Calculated properties

With HSE06, we obtain for CrZr3Te8 (space group R-3m) a theoretical band gap of 0.00 eV.
Calculations on Sr3Cr2O8 (space group R-3m) with PBE+D3 yield a theoretical band gap of 0.00 eV.
Calculations on Na3LaU2Se6 (space group C2/m) with r²SCAN+rVV10 yield an electrons per atom (filled shells, La 5d) of 1.8, an electrons per atom (filled shells, La 4f) of 0.2, a band centre from the valence band top (filled shells, La 4f) of -2.68 eV, an electrons per atom (filled shells, U 6d) of 2.0, an electrons per atom (filled shells, U 5f) of 3.1 and a band centre from the valence band top (filled shells, U 5f) of -0.43 eV.
With r²SCAN shifted to the HSE06 gap, we obtain for RaPdPoO6 (space group P312) a refractive index at 589 nm (across c) of 2.38 and a refractive index at 589 nm (along c) of 2.18.
Calculations on P substituting for S (site 2 of 4) in Cd8S4SeTe3 (space group Pm) (1 in 8) with PBEsol yield a substitution energy of 1.75 eV.
With r²SCAN+U, we obtain for Sr2NiIrO6 (space group P1) a net magnetic moment of 0.00 μB/atom.
With r²SCAN+rVV10 with HSE06 band edges, we obtain for Br on Se's site in As2Se3 (space group Pnma) (site 4c at 0.37 0.25 0.56, in the growth that favours it most) (remark: The perfect crystal gains by a distortion that a defect or a carrier set off in another calculation, so it is probably unstable at 0 K, and these numbers are for the undistorted form) a formation energy with Fermi level at valence band top (charge +1) of -0.07 eV and a formation energy with Fermi level at valence band top (charge -1) of 2.11 eV.
Calculations on Hg3TeSe2 (space group Cc) with r²SCAN+rVV10 yield a bulk modulus of 49 GPa.
Calculations on Zr2RuPtSb2 (space group I-42d) with r2SCAN yield an elastic constant (C11) of 236 GPa, an elastic constant (C12) of 107 GPa, an elastic constant (C13) of 106 GPa, an elastic constant (C33) of 239 GPa, an elastic constant (C44) of 70.8 GPa and an elastic constant (C66) of 69.6 GPa.
With r2SCAN, we obtain for Ca4Rh7Sn6 (space group Im-3m) a states at Fermi level with spin-orbit coupling of 0.35 per eV per atom.
Calculations on SrFe2Al10 (space group Cmcm) with r2SCAN yield a states at the Fermi level per eV per atom of its element (Sr 4d) of 0.20, a states at the Fermi level per eV per atom of its element (Fe 3d) of 0.82 and a states at the Fermi level per eV per atom of its element (Al 3p) of 0.15.
Calculations on a neutral V-on-Ir antisite (next to 11 Ir and 1 V) in VIr8 (space group I4/mmm) (27-atom cell) with rev-vdW-DF2 yield a density of states within about 0.4 eV of the Fermi level of 0.921 states/eV per atom.
Calculations on TlAc(SeO3)2 (space group R-3) with r²SCAN shifted to the HSE06 gap yield a refractive index at long wavelengths of 1.88, an electronic permittivity of 3.52, a refractive index at 589 nm of 1.92, a birefringence at long wavelengths of 0.146, a birefringence at 589 nm of 0.158 and a Abbe number of 31.
With r2SCAN, we obtain for Sc3Ni8Bi (space group P3m1) a states at the Fermi level per eV per atom of its element (Sc 3d) of 0.41, a states at the Fermi level per eV per atom of its element (Ni 3d) of 0.62, a states at the Fermi level per eV per atom of its element (Bi 6s) of 0.025 and a states at the Fermi level per eV per atom of its element (Bi 6p) of 0.42.
Calculations on Ti2RhCu (space group P4/mmm) with r2SCAN yield a mean Bader charge (Ti) of 1.33 e, a mean Bader charge (Rh) of -1.52 e and a mean Bader charge (Cu) of -1.15 e.
With r2SCAN, we obtain for Li3Pd2H3 (space group I4/mmm) a volume of 9.9 Å³/atom.
Calculations on BaLa2BeO5 (space group P2_1/c) with r2SCAN yield an energy above hull of 0.0 meV/atom, a cohesive energy of 6.48 eV/atom and a density of 6.60 g/cm³.
With r2SCAN, we obtain for LaHo3S6 (space group P21/m) (remark: without LO-TO splitting) a highest zone-center phonon frequency of 342 cm-1.
With HSE06, we obtain for a sulfur-for-phosphorus substitution in Ba2In5P5 (space group Pnma) (4c position, (x, y, z) = (0.38, 0.25, 0.51)) a transition level above valence band (+1/0) of 0.84 eV and a transition level below conduction band (+1/0) of 0.02 eV.
With r2SCAN, we obtain for MnScInS3 (space group Cmcm) a volume of 22.1 Å³/atom.
With r2SCAN, we obtain for ScFe2BP (space group I4mm) a site moments (Fe) of 2.42 μB and a site moments (B) of -0.10 μB.
Calculations on PtIrTe4 (space group P2/m) with r²SCAN+rVV10 yield a states at the Fermi level per eV per atom of its element (Pt 5d) of 0.088, a states at the Fermi level per eV per atom of its element (Ir 5d) of 0.21, a states at the Fermi level per eV per atom of its element (Te 5s) of 0.009 and a states at the Fermi level per eV per atom of its element (Te 5p) of 0.26.
With PBEsol, we obtain for Sc2ZrN3 (space group Immm) (-1.5% strain applied along the [010] axis) a volume of 11.2 Å³/atom.
Calculations on Ni(111) [Fm-3m]/YH2(111) [Fm-3m] with r²SCAN+rVV10 yield a work of separation of 2.70 J/m², a shortest distance across of 1.61 Å and a contact potential of 2.08 eV.
With LDA, we obtain for the BaPt2B2(001) surface (space group I4/mmm) a surface energy of 1.08 J/m2.
Calculations on a Ca5Au2 contact to c-BN(110) with r²SCAN with HSE06 band edges (remark: this method failed its lab check) yield an electron barrier of 2.19 eV and a hole barrier of 3.59 eV.
With r2SCAN, we obtain for MgGa5Al (space group P4/mmm) a shear modulus of 18.1 GPa, a Young's modulus of 49.5 GPa, a Poisson ratio of 0.36, a density of 5.17 g/cm³, a hydrostatic bulk modulus of 61.1 GPa and a universal anisotropy index of 1.3.
With r2SCAN, we obtain for Sr2NiH5 (space group I4mm) a hole mass (in the ab plane) of 1.6 m_e and a hole mass (along c) of 25 m_e.
Calculations on Ta7Ru6B8 (space group P6/m) with r2SCAN yield an elastic constant (C11) of 530 GPa, an elastic constant (C12) of 182 GPa, an elastic constant (C13) of 237 GPa, an elastic constant (C33) of 425 GPa and an elastic constant (C44) of 214 GPa.
Calculations on NaClF (space group I4/mmm) (under biaxial strain of -0.8% in the (110) plane) with SCAN0 yield a theoretical smallest direct gap of 4.845 eV.
With r2SCAN, we obtain for CsErCdTe3 (space group Cmcm) a rms displacement along one axis (Er, 0 K) of 3.9 pm and a rms displacement along one axis (Er, 300 K) of 11.8 pm.
With r2SCAN, we obtain for RuZnSn4 (space group I4/mcm) an interband ε2 (3 eV) of 29 and an interband ε2 (5 eV) of 9.9.